Calculated properties

MgAl2TiO6 in R3, no. 146, Co-on-Mg substitution (Co_Mg) by r2SCAN with HSE06 band edges => zero-phonon energy for electron capture at a centre of charge +2 4.02 eV, reorganization energy for electron capture by the q = +2 defect 0.72 eV, average vibrational quantum for electron capture by a centre of charge +2 80 meV, Eem (radiative e⁻ capture, initial charge +2) 3.30 eV
La3Ni4 in Immm by r²SCAN => 400–700 nm absorption cross section per volume of a sphere in water in the small-particle limit 14 μm²/μm³, 700–1350 nm absorption cross section per volume of a sphere in water in the small-particle limit 4.4 μm²/μm³